* CaGa2As2 (R-3m): r2SCAN Bader volume averaged over Ca sites 14.1 Å3, Bader volume averaged over Ga sites 18.7 Å3, Bader volume averaged over As sites 31.5 Å3
* Co$_{3}$Ge$_{7}$ (Im$\bar{3}$m): r2SCAN mean atomic volume 14.4 A^3/atom
* Cs$_{2}$Ag$_{2}$ZrSe$_{4}$ (C222): HSE06 mean atomic volume 32.9 A^3/atom
* Cu$_{2}$Zn$_{4}$Al (Cmmm): r2SCAN minimum Cu–Cu interatomic distance 2.35 Å, Cu–Zn nearest-neighbor distance 2.49 Å, minimum Zn–Zn interatomic distance 2.60 Å, minimum Al–Al interatomic distance 2.71 Å
* CrSCl (Pmmn): HSE06 net magnetization 1.00 Bohr magnetons per atom
* Rb$_{2}$NaNiBr$_{6}$ (R$\bar{3}$m): r²SCAN+U+rVV10 V$_{zz}$(Rb) 0.92 ×10²¹ V/m², Rb quadrupolar asymmetry parameter η$_{Q}$ 0.00, abs(C$_{Q}$) for Rb 2.97 MHz, highest ν$_{NQR}$(Rb) 1.49 MHz, V$_{zz}$(Na) -0.15 ×10²¹ V/m², Na quadrupolar asymmetry parameter η$_{Q}$ 0.00
* low albite (NaAlSi$_{3}$O$_{8}$): r2SCAN root-mean-square displacement of sodium atoms along a at 298 K 0.191 Å, √⟨u_b²⟩ of Na at 298 K 0.182 Å, rms displacement of Na along c at 298 K 0.210 Å, root-mean-square displacement of aluminum atoms along a at 298 K 0.073 Å, √⟨u_b²⟩ of Al at 298 K 0.088 Å, rms displacement of Al along c at 298 K 0.075 Å
* CaZnGa3, (100) film, about 8 Å thick, with Eu for the outermost Ca: PBEsol average nearest-neighbour interatomic distance 2.673 Å, height difference Δz between the highest and lowest atoms 6.612 Å, substituent–host nearest-neighbor distance in the film 3.166 Å
* Sc$_{3}$Mg (P4/mmm): r2SCAN plasma frequency ω$_{p}$ 2.68 eV, rms band velocity at the Fermi level 3.24 ×10⁵ m/s, ρλ 24.9 ×10⁻¹⁶ Ω m², minimum plasma frequency 2.43 eV, ω$_{p}$,max 2.79 eV, ρλ product along the best axis 24.4 ×10⁻¹⁶ Ω m²
* BaCa$_{2}$Ag (Cmcm): r2SCAN resistivity–mean free path product along the worst axis 27.9 ×10⁻¹⁶ Ω m², degree of spin polarization of the current 7 %
* LaAg$_{5}$Ga$_{2}$ (Immm): r2SCAN mean atomic volume 20.1 A^3/atom
* Rb$_{3}$K$_{2}$CuSb$_{2}$ (R$\bar{3}$m): r²SCAN+rVV10 DOS effective mass m$_{d}$* of the conduction band 0.22 m0, effective density of states in the conduction band at room temperature 2.6e+18 cm⁻³, ΔE to next CB 1.14 eV, hole mass 2.2 m0, m*$_{DOS}$,h 4.4 m0, effective density of states at the valence band edge at room temperature 2.3e+20 cm⁻³